DFT results

r2SCAN predicts that Ag2Pb2NpO6 (silver lead neptunium oxide) (space group C2/m, no. 12) has a saturation magnetisation μ_0M_s of 0.053 T.

HSE06 gives CaSb2O4 (space group C2/m, no. 12) a calculated monolayer bandgap Eg of 4.15 eV.